DFT results

According to PBEsol, orthorhombic Na4Au2PSb (Amm2) has a conventional cell volume of 372.8 Å³, a number of atoms in the cell of 16 and a volume per atom of 23.30 Å³.
At the r2SCAN level, antiperovskite Rb3AuO (Pm-3m) shows a unit-cell volume of 167.8 Å³, a number of formula units Z of 1 and a volume per atom of 33.56 Å³.
At the HSE06 level, cubic MgLu3N (Pm-3m) shows a volume of the conventional unit cell (5 atoms) of 107.6 Å³ and a volume per atom of 21.51 Å³.
According to r2SCAN, alpha-zirconium monosilicide (Pnma) has a cell volume (Z = 4) of 141.3 Å³.
At the r2SCAN level, pyrite-type SiN2 shows a cell volume V of 87.48 Å³, a number of formula units Z of 4 and a volume per atom of 7.290 Å³.
At the PBEsol level, trigonal Ga3Al3N4P2 (P3m1) shows a cell volume of 162.3 Å³ and a number of formula units Z of 1.
According to TM, TiNb2Mo6 (P-31m) has a unit cell volume (9 atoms) of 144.3 Å³ and a volume per atom of 16.03 Å³.
At the PBE level, RuCoAs (Pnma) shows a unit cell volume (Z = 4) of 156.8 Å³.
At the r2SCAN+U level, FeZrF6 (P-1) shows a unit cell volume (8 atoms) of 124.5 Å³.
At the PBEsol level, W2CoNiAl4 (P4mm) shows a unit-cell volume of 106.5 Å³ and a number of formula units Z of 1.
At the revTPSS level, alpha-FeP4 (P21/c) shows a unit cell volume of 423.9 Å³ and a number of atoms in the cell of 30.
According to PBE+D3, hexagonal In2GaAlSe6 (P-6m2) has a volume of the unit cell of 250.9 Å³ and a number of formula units Z of 1.
At the MACE-MPA-0 (machine-learned potential) level, rhombohedral CoNiSi4 (R-3m) shows a unit cell volume (hexagonal axes, 18 atoms) of 236.5 Å³ and a volume per atom of 13.14 Å³.
At the r2SCAN level, hexagonal Mg15Hf (P-6m2) shows a unit cell volume (Z = 1) of 358.6 Å³ and a volume per atom of 22.41 Å³.
At the N12 level, tetragonal Hf5In (P4/mmm) shows a cell volume (Z = 1) of 128.6 Å³.
According to r2SCAN, trigonal NaPtPuO6 (P-31c) has a unit-cell volume (18 atoms) of 244.6 Å³ and a volume per atom of 13.59 Å³.
According to rev-vdW-DF2, Zr2N2BrI (Pmm2) has a volume of the conventional unit cell (6 atoms) of 137.7 Å³.
At the PET-MAD-S 1.6 (machine-learned potential) level, rhombohedral Sn8SSe3Te4 (R-3m) shows a volume of the unit cell (hexagonal axes) of 1419 Å³ and a number of formula units Z of 3.
At the GFN1-xTB (tight binding) level, CuAu-type InGaP2 shows a conventional cell volume of 96.26 Å³ and a number of formula units Z of 1.
According to r2SCAN, tetragonal MnO (manganese(II) oxide) (I-4m2) has a volume of the conventional unit cell (Z = 2) of 51.00 Å³ and a volume per atom of 12.75 Å³.
At the MACE-MPA-0 (machine-learned potential) level, Ti3Ir2Ge3 (P-62m) shows a unit cell volume (Z = 1) of 127.7 Å³ and a volume per atom of 15.97 Å³.
According to PBE, TiVCSe (P-3m1) has a volume of the conventional unit cell of 103.4 Å³ and a number of formula units Z of 2.
At the rVV10 level, hexagonal AgInPCl (P-6m2) shows a volume of the unit cell (Z = 1) of 107.2 Å³.
At the MS1 level, Sn3S2Se (Immm) shows a conventional cell volume of 306.3 Å³ and a number of formula units Z of 2.
At the r2SCAN level, trigonal SrGeTeO6 (P312) shows a conventional cell volume (9 atoms) of 121.5 Å³.
According to r2SCAN, monoclinic Zn2SiGeN4 (P21) has a cell volume of 181.8 Å³ and a number of atoms in the cell of 16.
At the N12 level, orthorhombic Ga5AlP4Sb2 (Pmm2) shows a conventional cell volume (12 atoms) of 268.7 Å³.
According to r2SCAN, NpGe3 (Pm-3m) has a cell volume V (4 atoms) of 76.88 Å³.
According to r2SCAN, cubic LiScRuGe (F-43m) has a volume of the conventional unit cell (Z = 4) of 237.9 Å³.
According to rVV10, orthorhombic TaW3S4Se4 (Imm2) has a unit-cell volume of 489.5 Å³, a number of formula units Z of 2 and a volume per atom of 20.40 Å³.
At the r2SCAN level, MnSn2 (I4/mcm) shows a unit cell volume (Z = 4) of 252.8 Å³.
According to PET-OMat-S (machine-learned potential), tetragonal LaAu2ZnGa (I-4m2) (remark: doubtful: it relaxed to a cell whose proportions differ from the given one's by over 8%) has a cell volume of 215.4 Å³ and a number of formula units Z of 2.